According to hybrid DFT (HSE06), RbGaTe₂ [I4/mcm] has a volume of the conventional unit cell (16 atoms) of 562.9 Å³ and a volume per atom of 35.18 Å³.

At the r2SCAN+rVV10 level, WO₂F₂ [Fmm2] shows a conventional cell volume (Z = 4) of 248.4 Å³ and a volume per atom of 12.42 Å³.

According to SCAN+rVV10, Al2Ga2Sb3As [P3m1] (remark: doubtful: the cell isn't fully relaxed) has a unit-cell volume of 216.9 Å³ and a number of atoms in the cell of 8.

At the DFT (r2SCAN) level, ScZrNi₁₀ [Pmmm] shows a unit cell volume of 149.9 Å³, a number of atoms in the cell of 12 and a volume per atom of 12.49 Å³.

At the DFT (PBEsol) level, Ga7Sb3As4 [R3m] shows a cell volume (hexagonal axes, Z = 3) of 1057 Å³.

At the DFT (PBEsol) level, FeNiSi₂ [Pmn2₁] shows a unit cell volume (Z = 2) of 91.92 Å³ and a volume per atom of 11.49 Å³.

At the DFT-LDA level, NaLiH₄O₂BrI [Pm] shows a volume of the conventional unit cell (Z = 1) of 143.3 Å³.

At the DFT (PBE) level, Hf5ZrAl2N2 [Cm] shows a unit cell volume of 339.9 Å³ and a number of formula units Z of 2.

According to SevenNet-0 (machine-learned potential), InCuO [Pma2] has a unit cell volume of 208.8 Å³ and a number of atoms in the cell of 12.

At the optB88-vdW level, GeS₂ [I4̄2d] (remark: doubtful: it relaxed to a cell whose proportions differ from the given one's by over 8%) shows a cell volume (Z = 4) of 285.1 Å³ and a volume per atom of 23.76 Å³.

At the DFT (r2SCAN) level, MgCuF4 [P21/c] shows a unit-cell volume (12 atoms) of 133.2 Å³.

At the DFT (r2SCAN) level, ScNi₃Zn₉ [C2/m] shows a unit cell volume of 355.2 Å³ and a number of formula units Z of 2.